Calculated properties

r²SCAN+SOC run on SrV3O8 (C2/m) finished: total magnetic moment = 1.00 μB per formula unit
r²SCAN+rVV10 run on Y₂Sc₃Sb₂ (C2/m) finished: total magnetic moment = 0.00 μB per formula unit